r2SCAN run on monoclinic Ba2Mg2Ga [C2/c] finished: average Bader charge of Ba = 0.98 e, average Bader charge of Mg = 0.33 e, average Bader charge of Ga = -2.62 e